DFT results

r2SCAN+U+rVV10 predicts that Cl3 Cs1 V1 (space group P6$_3$/mmc, #194) has an entropy of lattice vibrations at 50 K of 29.5 J/(mol K), an entropy of lattice vibrations at 100 K of 73.0 J/(mol K), an entropy of lattice vibrations at 200 K of 140.5 J/(mol K), an entropy of lattice vibrations at 298 K of 186.0 J/(mol K), an entropy of lattice vibrations at 600 K of 270.5 J/(mol K) and an entropy of lattice vibrations at 1000 K of 333.5 J/(mol K).

r²SCAN gives Cu1 Nb3 O8 (space group P2$_1$/c, #14) an entropy of lattice vibrations at 50 K of 16 J/(mol K), an entropy of lattice vibrations at 100 K of 60 J/(mol K), an entropy of lattice vibrations at 200 K of 157 J/(mol K), an entropy of lattice vibrations at 298 K of 240 J/(mol K), an entropy of lattice vibrations at 600 K of 420 J/(mol K) and an entropy of lattice vibrations at 1000 K of 565 J/(mol K).

r2SCAN+rVV10 gives amorphous Ga70Si30 oxide (remark: a learned potential made the glass) a vibrational entropy at 300 K of 2.12 k_B per atom and a zero-point vibrational energy of 82.4 meV per atom.

r²SCAN predicts that Ca2 Na3 O6 Zr1 (space group C2/m, #12) has an energy above the hull (EAH) of 71 meV per atom, an energy of cohesion of 5.12 eV/atom, a density of states at the Fermi energy of 0.54 per eV per atom, a bare electronic specific heat coefficient γ of 15.4 mJ/(mol K²) and a mass per unit volume of 3.52 g/cm3.

r²SCAN gives Cu1 Pt5 Zn4 (space group P4/mmm, #123) an energy above the hull (EAH) of 8 meV per atom, an energy of cohesion of 4.36 eV/atom, a density of states at the Fermi energy of 0.26 per eV per atom, a bare electronic specific heat coefficient γ of 6.0 mJ/(mol K²), a mass per unit volume of 15.43 g/cm3 and a formation energy with SOC of -0.513 eV/atom.

r2SCAN+rVV10, quasi-harmonic to first order, at constant pressure, with the electrons' part, if any predicts that spinel Lu$_2$MgS$_4$ has a heat capacity at constant pressure at room temperature (r2SCAN) of 160.3 J/(mol K).

r²SCAN gives Ag2 Au4 In3 (space group C2/m, #12) an energy above the hull (EAH) of 55 meV per atom, an energy of cohesion of 3.11 eV/atom, a density of states at the Fermi energy of 0.27 per eV per atom, a bare electronic specific heat coefficient γ of 5.67 mJ/(mol K²), a mass per unit volume of 12.44 g/cm3 and a formation energy with SOC of -0.157 eV/atom.

r²SCAN gives Ag2 F5 (space group C2/m, #12) an entropy of lattice vibrations at 50 K of 25.9 J/(mol K), an entropy of lattice vibrations at 100 K of 70.7 J/(mol K), an entropy of lattice vibrations at 200 K of 147.7 J/(mol K), an entropy of lattice vibrations at 298 K of 205.1 J/(mol K), an entropy of lattice vibrations at 600 K of 317.8 J/(mol K) and an entropy of lattice vibrations at 1000 K of 404.6 J/(mol K).

r²SCAN predicts that Rh2SiSb (space group Pmn21) has an energy above the hull (EAH) of 93 meV per atom, an energy of cohesion of 5.16 eV/atom, a density of states at the Fermi energy of 0.21 per eV per atom, a bare electronic specific heat coefficient γ of 1.96 mJ/(mol K²), a mass per unit volume of 9.10 g/cm3 and a formation energy with SOC of -0.627 eV/atom.

r2SCAN, harmonic predicts that Hf2 Ir1 N1 Zr1 (space group Cmcm, #63) has a ratio of the frequencies just above and just below the lowest phonon gap in r2SCAN (1 for a gapless spectrum) of 1.07, a zero-point energy (r2SCAN) of 37.9 meV per atom and a vibrational contribution to the entropy at 298 K using the r²SCAN functional of 157.5 J/(mol K).

r²SCAN predicts that Mg2 Pd3 Sc3 (space group Immm, #71) has an energy above the hull (EAH) of 36 meV per atom, an energy of cohesion of 4.13 eV/atom, a density of states at the Fermi energy of 0.52 per eV per atom, a bare electronic specific heat coefficient γ of 9.92 mJ/(mol K²) and a mass per unit volume of 5.51 g/cm3.

PBEsol+DMFT predicts that As2 Ba1 Ti1 (space group P6$_3$/mmc, #194) ((0001)-plane biaxial strain: +3.6%) has a Sommerfeld coefficient γ of 2.584 mJ/(mol K²).

PBEsol+DMFT gives S6 V2 Zn1 (space group C2/m, #12) a Sommerfeld coefficient γ of 13.545 mJ/(mol K²).

r²SCAN predicts that Cu1 Ni1 Rh1 Sr1 (space group R3m, #160) has an energy above the hull (EAH) of 38 meV per atom, an energy of cohesion of 4.06 eV/atom, a density of states at the Fermi energy of 0.59 per eV per atom, a bare electronic specific heat coefficient γ of 5.52 mJ/(mol K²) and a mass per unit volume of 6.61 g/cm3.

r2SCAN+rVV10 gives Ce1 Ni1 Se3 Tl1 (space group P2$_1$/m, #11) an energy above the hull (EAH) of 86 meV per atom, an energy of cohesion of 4.37 eV/atom, a density of states at the Fermi energy of 0.73 per eV per atom, a bare electronic specific heat coefficient γ of 10.32 mJ/(mol K²) and a mass per unit volume of 6.36 g/cm3.

PBEsol+DMFT predicts that C4 Nb1 Ta1 W2 (space group Pmmm, #47) has a Sommerfeld coefficient γ of 7.824 mJ/(mol K²).

ab initio molecular dynamics (r2SCAN, at a learned potential's melting point) predicts that Tb4Rh7Sb6 (space group Im-3m) has an AIMD enthalpy change on melting of 503 kJ/mol, a relative volume change upon fusion of 9.7 %, a solid-phase volume V$_s$ at the calculated T$_m$ (AIMD) of 21.02 Å³ per atom, a melt density from ab initio molecular dynamics at the calculated melting temperature of 8.84 g/cm3, an AIMD mean atomic diffusivity in the liquid at the calculated T$_m$ of 1.2 10⁻⁵ cm²/s and an electronic density of states at the Fermi energy, N(E$_F$), in the molten state at the predicted melting temperature (ab initio MD) of 0.60 per eV and atom.

r²SCAN gives Cu1 Hf4 Zn3 (space group P4/mmm, #123) an energy above the hull (EAH) of 43 meV per atom, an energy of cohesion of 4.41 eV/atom, a density of states at the Fermi energy of 0.62 per eV per atom, a bare electronic specific heat coefficient γ of 11.76 mJ/(mol K²), a mass per unit volume of 11.59 g/cm3 and a formation energy with SOC of -0.192 eV/atom.

r2SCAN+rVV10 predicts that a-Si-Te-Ge (35 at.% Te and 26 at.% Ge, balance Si) (remark: a learned potential made the glass) has a vibrational entropy at 300 K of 4.19 k_B per atom and a zero-point vibrational energy of 36.7 meV per atom.

PBEsol+DMFT predicts that Co4 Ni1 Ta1 (space group F-43m, #216) has a Sommerfeld coefficient γ of 69.60 mJ/(mol K²).

r²SCAN gives Ga1 Hf1 Se1 (space group P4/nmm, #129) an energy above the hull (EAH) of 66 meV per atom, an energy of cohesion of 4.87 eV/atom, a density of states at the Fermi energy of 0.41 per eV per atom, a bare electronic specific heat coefficient γ of 2.94 mJ/(mol K²), a mass per unit volume of 9.60 g/cm3 and a formation energy with SOC of -0.959 eV/atom.

r²SCAN predicts that Cr2 Cu1 Rh3 (space group P4/mmm, #123) has an energy of cohesion of 4.62 eV/atom, a density of states at the Fermi energy of 0.89 per eV per atom, a bare electronic specific heat coefficient γ of 12.54 mJ/(mol K²) and a mass per unit volume of 9.94 g/cm3.

r²SCAN gives Ag3 O8 Pd3 Rh1 (space group P-1, #2) an energy above the hull (EAH) of 87 meV per atom, an energy of cohesion of 3.73 eV/atom, a density of states at the Fermi energy of 0.06 per eV per atom, a bare electronic specific heat coefficient γ of 2.1 mJ/(mol K²) and a mass per unit volume of 6.95 g/cm3.

r2SCAN, quasi-harmonic to first order, at constant pressure, with the electrons' part, if any gives Ge3 O8 Zn2 (space group P4$_3$32, #212) a heat capacity at constant pressure at room temperature (r2SCAN) of 234 J/(mol K).

r²SCAN predicts that Co2 Ga4 Mn1 Ni1 (space group R-3m, #166) has an energy above the hull (EAH) of 102 meV per atom, an energy of cohesion of 3.77 eV/atom, a density of states at the Fermi energy of 0.30 per eV per atom, a bare electronic specific heat coefficient γ of 5.60 mJ/(mol K²) and a mass per unit volume of 8.54 g/cm3.

r²SCAN gives Ga3 Sc2 Zn1 (space group Fmmm, #69) an energy above the hull (EAH) of 10 meV per atom, an energy of cohesion of 3.62 eV/atom, a density of states at the Fermi energy of 0.44 per eV per atom, a bare electronic specific heat coefficient γ of 6.30 mJ/(mol K²) and a mass per unit volume of 5.81 g/cm3.

r²SCAN predicts that Ge1 Pt6 Rh1 (space group Fmmm, #69) has an energy above the hull (EAH) of 92 meV per atom, an energy of cohesion of 5.52 eV/atom, a density of states at the Fermi energy of 1.05 per eV per atom, a bare electronic specific heat coefficient γ of 19.76 mJ/(mol K²), a mass per unit volume of 18.5 g/cm3 and a formation energy with SOC of -0.081 eV/atom.

r2SCAN+rVV10 predicts that Mn2 Sb1 Se6 Tl2 (space group C2/m, #12) has an energy above the hull (EAH) of 30 meV per atom, an energy of cohesion of 3.33 eV/atom, a density of states at the Fermi energy of 0.37 per eV per atom, a bare electronic specific heat coefficient γ of 9.7 mJ/(mol K²), a mass per unit volume of 6.56 g/cm3 and a formation energy with SOC of -0.520 eV/atom.

r²SCAN gives Ni1 Pt1 Sr2 (space group Amm2, #38) an energy above the hull (EAH) of 80 meV per atom, an energy of cohesion of 3.94 eV/atom, a density of states at the Fermi energy of 0.52 per eV per atom, a bare electronic specific heat coefficient γ of 4.96 mJ/(mol K²), a mass per unit volume of 6.68 g/cm3 and a formation energy with SOC of -0.437 eV/atom.

r2SCAN+U+rVV10 gives Cu2NpI6 (space group C2/m) a density of states at the Fermi energy of 0.47 per eV per atom, a bare electronic specific heat coefficient γ of 9.99 mJ/(mol K²), a mass per unit volume of 5.55 g/cm3 and a formation energy with SOC of -0.722 eV/atom.

r²SCAN gives B1 Zr2 (space group Cmcm, #63) an energy above the hull (EAH) of 78 meV per atom, an energy of cohesion of 6.31 eV/atom, a density of states at the Fermi energy of 0.69 per eV per atom, a bare electronic specific heat coefficient γ of 4.86 mJ/(mol K²) and a mass per unit volume of 6.34 g/cm3.

r2SCAN+rVV10 predicts that Sn4SbTe2Se (space group P2/m) has an energy above the hull (EAH) of 40 meV per atom, an energy of cohesion of 3.27 eV/atom, a density of states at the Fermi energy of 0.42 per eV per atom, a bare electronic specific heat coefficient γ of 7.92 mJ/(mol K²), a mass per unit volume of 6.58 g/cm3 and a formation energy with SOC of -0.216 eV/atom.